Calculations on chalcopyrite AGS with AMSET without the carriers' screening of phonons (r²SCAN's bands fitted to HSE06's, with spin-orbit coupling) yield a mobility of holes at 600 K by AMSET of 7 cm²/(V s), a peak power factor with holes at 600 K by AMSET of 10.2 μW/(cm K²), a Seebeck coefficient with 10¹⁹ holes per cm³ at 600 K by AMSET of 472 μV/K, a peak figure of merit with holes at 600 K for an assumed lattice of 0.42, a mobility of holes at 600 K by AMSET along the second-best axis of 6 cm²/(V s) and a rate at which polar phonons scatter holes in the pure crystal at 600 K of 187.2 per ps.